* GaZn3Ni4Mn4Nb4 (space group P-43m): r2SCAN unit cell volume 208.6 Å³, number of atoms in the cell 16
* ZrGeO4 (zirconium germanate) (space group I4_1/amd): PBEsol volume of the unit cell (24 atoms) 281.8 Å³